Calculated properties

[r2SCAN] HfFeGe (space group Pnma): density of states at the Fermi energy = 0.27 per eV per atom
[LAK] nickel(II) niobate (space group Pbcn): spin magnetic moment of Ni = 1.69 μ_B
[r2SCAN] KBaHg6 (space group P-6m2): real relative permittivity (n² − k²) at 633 nm = -3.4, imaginary part of the relative permittivity at 633 nm = 3.5
[r2SCAN] Y2Zn5Sn (space group Cmcm): density of states at the Fermi energy = 0.34 per eV per atom
[r²SCAN+rVV10 with HSE06 band edges] K4ZnAs2 (space group R-3m), zinc-on-arsenic antisite (Zn_As): emission bandwidth at 300 K for electron capture by a center of charge +1 = 0.31 eV
[r2SCAN] Ti4Rh3 (105) (space group I4/mmm): surface energy = 2.0 J/m2
[r2SCAN] Y4PdAu3 (space group Pmm2): reflectivity (450 nm) = 44 %, reflectivity (550 nm) = 54 %, reflectivity (633 nm) = 60 %, reflectivity (650 nm) = 61 %
[HSEsol] LaYRu2Si2 (space group P4mm): D(E) averaged from about 0.4 eV below to about 0.4 eV above E_F = 0.491 states/eV per atom